First-principles data

[r2SCAN] ZrOsSi (Pnma, orthorhombic): −ε_1/ε_2 at 450 nm = 0.00, reflectance at 450 nm = 47 %, reflectivity difference ΔR between polarisations at λ = 450 nm = 5 points